Crystal	Symmetry	System	Functional	Remark	Result
SrFeTa2N4	#63	-	r2SCAN	-	formation energy -1.01 eV per atom
Cmcm CaAg(010) on P63/mmc CaIn2P2(10-12)	-	-	r²SCAN+rVV10 with HSE06 band edges	this method failed a lab check: a barrier's change between two metals on one substrate	electron barrier 1.11 eV; hole barrier 0.03 eV
NdNbO4	#13	start: r²SCAN	GW (G0W0@r²SCAN)	4f levels left out	theoretical band gap 5.45 eV
MoSi2(110) on Ba2NF(0001)	-	-	r²SCAN+rVV10	-	shortest distance across 2.17 Å; interface dipole 1.36 eV
AuAlTe	#12	-	HSE06 with spin–orbit coupling	-	undoped Seebeck coefficient (best conducting, 300 K) -1 μV/K; undoped Seebeck coefficient (best conducting, 600 K) 0 μV/K; undoped Seebeck coefficient (best conducting, 900 K) 6 μV/K; undoped Seebeck coefficient (second, 300 K) 5 μV/K; undoped Seebeck coefficient (second, 600 K) 13 μV/K; undoped Seebeck coefficient (second, 900 K) 23 μV/K
TaRhP	#62	-	r2SCAN	-	density 12.40 g/cm³; energy above competing phases 35 meV/atom; cohesive energy 6.42 eV/atom; states at Fermi level 0.56 per eV per atom
Tl2MgSnO6	#146	-	HSE06	-	theoretical least direct gap 1.89 eV; theoretical band gap with spin-orbit coupling 1.86 eV; theoretical least direct gap with spin-orbit coupling 1.86 eV
CS2	#136	under biaxial strain of +1.5% in the (001) plane	r²SCAN+D3(BJ)	doubtful	hole mass (harmonic mean over directions) 1.426 m_e
perovskite-type SmRh3B	-	-	r2SCAN	-	elastic constant (C11) 344 GPa; elastic constant (C12) 113 GPa; elastic constant (C44) 72.7 GPa
Sr3Y(BO3)3	#148	-	r²SCAN shifted to the HSE06 gap	-	refractive index at long wavelengths 1.71; electronic permittivity 2.93; refractive index at 589 nm 1.73; birefringence at long wavelengths 0.013; birefringence at 589 nm 0.013; Abbe number 62
La8Bi3As3	C2	-	r²SCAN+rVV10	-	band centre from the Fermi level (filled shells, Bi 6p) -2.43 eV; electrons per atom (filled shells, As 4s) 1.5; band centre from the Fermi level (filled shells, As 4s) -10.57 eV; electrons per atom (filled shells, As 4p) 3.7; band centre from the Fermi level (filled shells, As 4p) -2.72 eV
CrAu4	#87	-	r2SCAN	-	volume 17.1 Å³ per atom
Sr7LaTa6V2O24	#155	wavelength: 555, thickness: 200	r2SCAN	-	contrast of the reflectance between polarisations at 555 nm 4 points
Y3HfN4	#65	-	r2SCAN	-	root-mean-square Fermi velocity 9.28 10⁵ m/s; plasma frequency along a 4.95 eV; plasma frequency along b 4.74 eV; plasma frequency along c 5.01 eV
LiGeTaO5	#14	at a temperature of 300 K	r2SCAN	-	frequency below which heat is carried in 100 nm grains (50%) 75 cm-1; frequency below which heat is carried in 100 nm grains (90%) 192 cm-1
rock-salt CoO	Fm-3m	-	vdW-DF2	-	theoretical least direct gap 0.60 eV